Computed values

With DFT (r2SCAN), we obtain for the (101) surface of Sr7CdGa16Te16Se16 (P2) a surface energy of 0.21 J/m².